First-principles data

strontium disulfide (space group I4/mcm) | r2SCAN+SOC | relaxation-time-normalized electrical conductivity of the undoped crystal at 900 K 0.00038 ×10¹⁸ per Ω m s
PdNa₂Se₂ (space group Cmc2₁) | r2SCAN+SOC (remark: The undoped crystal's own electrons and holes change the coefficient by 10 μV/K or more up to 10¹⁹ per cm³ at 900 K, and the second set's often at heavier doping and lower temperature too. Those values, of which some even have their sign reversed, hang on the gap, and on giving electrons and holes the same relaxation time. r2SCAN usually makes a gap too narrow. HSE06 gives these bands a gap of 1.54 eV) | σaa/τ at zero doping and T = 600 K 0.0045 ×10¹⁸ per Ω m s | σaa/τ at zero doping and T = 900 K 0.17 ×10¹⁸ per Ω m s | b-axis electrical conductivity per relaxation time σ/τ of the undoped material at 600 K 0.00060 ×10¹⁸ per Ω m s | b-axis electrical conductivity per relaxation time σ/τ of the undoped material at 900 K 0.018 ×10¹⁸ per Ω m s | undoped conductivity σ along lattice vector c divided by scattering time τ at 600 K 0.0013 ×10¹⁸ per Ω m s | undoped conductivity σ along lattice vector c divided by scattering time τ at 900 K 0.037 ×10¹⁸ per Ω m s
CdCu₂GeTe₃Se (space group Cm) | HSE06+SOC | relaxation-time-normalized electrical conductivity of the undoped crystal at room temperature 3.6e-05 ×10¹⁸ per Ω m s | relaxation-time-normalized electrical conductivity of the undoped crystal at 600 K 0.018 ×10¹⁸ per Ω m s | relaxation-time-normalized electrical conductivity of the undoped crystal at 900 K 0.19 ×10¹⁸ per Ω m s
LiCaSb (space group Pnma) | HSE06+SOC | relaxation-time-normalized electrical conductivity of the undoped crystal at 600 K 0.00018 ×10¹⁸ per Ω m s | relaxation-time-normalized electrical conductivity of the undoped crystal at 900 K 0.010 ×10¹⁸ per Ω m s
ordered Sr₀.₅Ca₀.₅MgSn (space group P3m1) | HSE06+SOC | σaa/τ at zero doping and T = 300 K 36 ×10¹⁸ per Ω m s | σaa/τ at zero doping and T = 600 K 38 ×10¹⁸ per Ω m s | σaa/τ at zero doping and T = 900 K 42 ×10¹⁸ per Ω m s | undoped conductivity σ along lattice vector c divided by scattering time τ at room temperature 28 ×10¹⁸ per Ω m s | undoped conductivity σ along lattice vector c divided by scattering time τ at 600 K 29 ×10¹⁸ per Ω m s | undoped conductivity σ along lattice vector c divided by scattering time τ at 900 K 31 ×10¹⁸ per Ω m s
Zn3TeSe2 (space group Cc) | r2SCAN+SOC | relaxation-time-normalized electrical conductivity of the undoped crystal at 900 K 0.00019 ×10¹⁸ per Ω m s
cesium silver indium chloride double perovskite (space group Fm3̄m) | r2SCAN+SOC | relaxation-time-normalized electrical conductivity of the undoped crystal at 900 K 0.00081 ×10¹⁸ per Ω m s
NbSiAs (space group P4/nmm) | r2SCAN+SOC (remark: The undoped crystal's own electrons and holes change the coefficient by 10 μV/K or more up to 10²¹ per cm³ at 300 K, up to 10²¹ at 600 K and up to 10²¹ at 900 K, and the second set's often at heavier doping and lower temperature too. Those values, of which some even have their sign reversed, hang on the overlap, and on giving electrons and holes the same relaxation time. r2SCAN can close a real gap. HSE06 gives these bands no gap) | relaxation-time-normalized electrical conductivity of the undoped crystal at room temperature 80 ×10¹⁸ per Ω m s | relaxation-time-normalized electrical conductivity of the undoped crystal at 600 K 91 ×10¹⁸ per Ω m s | relaxation-time-normalized electrical conductivity of the undoped crystal at 900 K 100 ×10¹⁸ per Ω m s
Sn₂SrAs₂ (space group R3̄m) | HSE06+SOC | relaxation-time-normalized electrical conductivity of the undoped crystal at room temperature 0.61 ×10¹⁸ per Ω m s | relaxation-time-normalized electrical conductivity of the undoped crystal at 600 K 3.3 ×10¹⁸ per Ω m s | relaxation-time-normalized electrical conductivity of the undoped crystal at 900 K 7.6 ×10¹⁸ per Ω m s
CaZnSi (space group P63/mmc) | r2SCAN+SOC (remark: The undoped crystal's own electrons and holes change the coefficient by 10 μV/K or more up to 10²⁰ per cm³ at 300 K, up to 10²⁰ at 600 K and up to 10²⁰ at 900 K, and the second set's often at heavier doping and lower temperature too. Those values, of which some even have their sign reversed, hang on the overlap, and on giving electrons and holes the same relaxation time. r2SCAN can close a real gap. HSE06 gives these bands no gap) | σaa/τ at zero doping and T = 300 K 57 ×10¹⁸ per Ω m s | σaa/τ at zero doping and T = 600 K 64 ×10¹⁸ per Ω m s | σaa/τ at zero doping and T = 900 K 74 ×10¹⁸ per Ω m s | undoped conductivity σ along lattice vector c divided by scattering time τ at room temperature 31 ×10¹⁸ per Ω m s | undoped conductivity σ along lattice vector c divided by scattering time τ at 600 K 33 ×10¹⁸ per Ω m s | undoped conductivity σ along lattice vector c divided by scattering time τ at 900 K 35 ×10¹⁸ per Ω m s
RuNbP (space group Pnma) | r2SCAN+SOC (remark: The undoped crystal's own electrons and holes change the coefficient by 10 μV/K or more up to 10²¹ per cm³ at 300 K, up to 10²¹ at 600 K and up to 10²¹ at 900 K, and the second set's often at heavier doping and lower temperature too. Those values, of which some even have their sign reversed, hang on the overlap, and on giving electrons and holes the same relaxation time. r2SCAN can close a real gap. HSE06 gives these bands no gap) | relaxation-time-normalized electrical conductivity of the undoped crystal at room temperature 75 ×10¹⁸ per Ω m s | relaxation-time-normalized electrical conductivity of the undoped crystal at 600 K 78 ×10¹⁸ per Ω m s | relaxation-time-normalized electrical conductivity of the undoped crystal at 900 K 81 ×10¹⁸ per Ω m s
cadmium telluride | HSE06+SOC | relaxation-time-normalized electrical conductivity of the undoped crystal at 900 K 0.0016 ×10¹⁸ per Ω m s